Formula, Symmetry, Functional, Remark, Result
Mg3GeO5, R-3m, DFT (r2SCAN), -, "unit-cell volume (hexagonal axes, 216 atoms) 2147 Å³"
Ru4O5, Cmcm, HSE12s, -, unit-cell volume 374.0 Å³; number of atoms in the cell 36; volume per atom 10.39 Å³
Ga3AlN4, "R3m, #160", hybrid DFT (HSE06), -, unit-cell volume (hexagonal axes) 267.1 Å³; number of atoms in the cell 24; volume per atom 11.13 Å³
Ti2Ru3P2, "R3m, #160", r2SCAN+SOC, -, "unit-cell volume (hexagonal axes, 21 atoms) 296.6 Å³; volume per atom 14.12 Å³"
CoZrO3, "R3c, #161", DFT (PBE), doubtful, "unit-cell volume (hexagonal axes, 30 atoms) 350.0 Å³"
Cd3HgSe2STe, "Cm, #8", SG4, -, unit-cell volume 462.2 Å³; number of atoms in the cell 16; volume per atom 28.89 Å³
CoRh2Ir, "I4/mmm, #139", DFT (r2SCAN), -, unit-cell volume 106.2 Å³; number of atoms in the cell 8
Ti5Ru, "Cmmm, #65", DFT (r2SCAN), -, unit-cell volume (12 atoms) 195.0 Å³; volume per atom 16.25 Å³
Cu3Au-type Ni3Sn, -, DFT (r2SCAN), -, unit-cell volume (4 atoms) 50.31 Å³
LaYCN2O2, P3m1, DFT (r2SCAN), -, unit-cell volume (Z = 1) 107.0 Å³
Pr2NiZrO6, "P2_1/c, #14", r2SCAN+U, -, unit-cell volume (20 atoms) 260.2 Å³; volume per atom 13.01 Å³
In3GaAs2Sb2, "Fmm2, #42", PET-MAD-S 1.6 (machine-learned potential), -, unit-cell volume (32 atoms) 960.6 Å³; volume per atom 30.02 Å³
CsLiSn2, Fd-3m, DFT (r2SCAN), -, unit-cell volume (64 atoms) 2461 Å³
VCuAl, I4mm, DFT-LDA, -, unit-cell volume 75.30 Å³; number of atoms in the cell 6
Ge3Si4C3, R3m, PET-OMat-S (machine-learned potential), -, unit-cell volume (hexagonal axes) 455.2 Å³; number of formula units Z 3
Ni3Ga4Ge3, "Im-3m, #229", DFT (r2SCAN), -, unit-cell volume (40 atoms) 594.8 Å³; volume per atom 14.87 Å³
Cu6TaVTe8, P-4m2, DFT (PBEsol), -, unit-cell volume 396.3 Å³; number of formula units Z 1
La2Mn2Co15, "R-3m, #166", DFT (r2SCAN), -, "unit-cell volume (hexagonal axes, Z = 3) 766.1 Å³"
Ni3SnPbS2, "R-3m, #166", DFT (r2SCAN), -, "unit-cell volume (hexagonal axes, Z = 3) 357.5 Å³; volume per atom 17.02 Å³"
Ba2VO4, "I4/mmm, #139", optB88-vdW, -, unit-cell volume (Z = 2) 211.1 Å³
Rb2VO3, Cmce, r2SCAN+U, -, unit-cell volume 934.1 Å³; number of formula units Z 8
Sc7AlC6, "R3, #146", r2SCAN+rVV10, -, unit-cell volume (hexagonal axes) 548.1 Å³; number of atoms in the cell 42
Ba4Ti3O10, "Cmce, #64", rigid-ion Morse (force field), doubtful, unit-cell volume (Z = 4) 942.4 Å³
cobalt monoarsenide (CoAs), "P6_3/mmc, #194", DFT (r2SCAN), -, unit-cell volume 53.80 Å³; number of formula units Z 2; volume per atom 13.45 Å³